DFT results

Calculations on GeSi3 (space group No. 63) with PBE yield a cell volume V (16 atoms) of 339.0 Å³.
Calculations on CaGaHf (space group No. 129) with WC yield a cell volume of 147.3 Å³ and a number of atoms in the cell of 6.
Calculations on Sr2CaB2Se6 (space group C2/m) with r²SCAN yield a unit cell volume of 576.6 Å³, a number of formula units Z of 2 and a volume per atom of 26.21 Å³.
Calculations on Al2FeRh (space group No. 123) with r²SCAN yield a volume of the unit cell (4 atoms) of 51.52 Å³.
With r²SCAN+D3(BJ), we obtain for S3Sb4 (space group No. 166) a unit cell volume (hexagonal axes) of 1101 Å³ and a number of atoms in the cell of 42.
Calculations on ReCu4In (space group F-43m) with PET-OMat-S (machine-learned potential) yield a cell volume V (24 atoms) of 327.8 Å³ and a volume per atom of 13.66 Å³.
With PBE, we obtain for gallium monoarsenide (space group No. 123) a volume of the unit cell (2 atoms) of 40.60 Å³.
With MACE-MPA-0 (machine-learned potential), we obtain for CuIn2SnO6 (space group P-6m2) a unit cell volume of 129.5 Å³, a number of atoms in the cell of 10 and a volume per atom of 12.95 Å³.
With r²SCAN, we obtain for Hf3Os2Sb2 (space group I4/mmm) a cell volume of 304.1 Å³ and a number of formula units Z of 2.
With r²SCAN, we obtain for CeIr3 (space group No. 166) a cell volume (hexagonal axes, Z = 9) of 640.4 Å³.
Calculations on Al3Co5 (space group No. 65) with SevenNet-l3i5 (machine-learned potential) yield a unit-cell volume of 183.9 Å³, a number of atoms in the cell of 16 and a volume per atom of 11.49 Å³.
With PBE, we obtain for C2K2Pt (space group No. 164) a unit cell volume (5 atoms) of 122.8 Å³.
With MACE-MPA-0 (machine-learned potential), we obtain for defect chalcopyrite mercury gallium telluride a unit cell volume of 472.5 Å³, a number of atoms in the cell of 14 and a volume per atom of 33.75 Å³.
With rev-vdW-DF2, we obtain for Ta2NbWSe8 (space group Pmm2) a cell volume V of 261.1 Å³ and a number of formula units Z of 1.
With MACE-MPA-0+D3(BJ) (machine-learned potential), we obtain for Ga2O11Si4 (space group No. 2) a unit-cell volume of 234.6 Å³ and a number of formula units Z of 1.
Calculations on Cs2TlScCl6 (space group P4/mmm) with PET-OMAD-S (machine-learned potential) yield a unit cell volume of 322.2 Å³ and a number of formula units Z of 1.
Calculations on AlAsCd3Ni3 (space group No. 25) with PET-OMat-S (machine-learned potential) yield a unit cell volume of 129.8 Å³ and a number of formula units Z of 1.
Calculations on Be3Co2Rh2Si (space group No. 115) with r²SCAN yield a unit-cell volume of 80.32 Å³ and a number of atoms in the cell of 8.
Calculations on LiO6SbTe (space group No. 163) with r²SCAN yield a unit cell volume of 219.8 Å³ and a number of formula units Z of 2.
Calculations on ZrNb (space group Imma) with r²SCAN yield a conventional cell volume (8 atoms) of 161.4 Å³.
With vdW-DF-C09, we obtain for Al4S3Te3 (space group No. 8) a conventional cell volume of 543.1 Å³ and a number of formula units Z of 2.
Calculations on CdS2Zn (space group No. 115) with LDA yield a unit cell volume (4 atoms) of 84.85 Å³ and a volume per atom of 21.21 Å³.
With r²SCAN, we obtain for Ca5MnO6 (space group No. 12) a cell volume (24 atoms) of 317.8 Å³.
With r²SCAN, we obtain for BiLiMg (space group No. 166) a unit cell volume (hexagonal axes) of 469.0 Å³ and a number of atoms in the cell of 18.
Calculations on Au5BiCu4 (space group No. 156) with PBEsol yield a unit cell volume of 169.0 Å³ and a number of atoms in the cell of 10.
With PBEsol, we obtain for L21 GaMnNi2 a unit cell volume (Z = 4) of 186.4 Å³ and a volume per atom of 11.65 Å³.
With PET-OMat-S (machine-learned potential), we obtain for α-AgGaO2 (space group R-3m) a volume of the conventional unit cell (hexagonal axes) of 150.1 Å³ and a number of atoms in the cell of 12.
Calculations on AlInPt2 (space group No. 25) with HSE06 yield a volume of the unit cell of 73.47 Å³ and a number of formula units Z of 1.
Calculations on Cu2SnS3 (space group Cc) with MACE-MPA-0 (machine-learned potential) yield a unit cell volume of 488.5 Å³ and a number of formula units Z of 4.
With r²SCAN, we obtain for KHg2 (space group P-62c) a cell volume V of 563.9 Å³ and a number of formula units Z of 6.
With r²SCAN+SOC, we obtain for CaLa2CuAl3Ge2 (space group Amm2) a unit cell volume (18 atoms) of 395.3 Å³.
Calculations on GePb2SnTe4 (space group No. 65) with r²SCAN+rVV10 yield a conventional cell volume of 507.5 Å³ and a number of formula units Z of 2.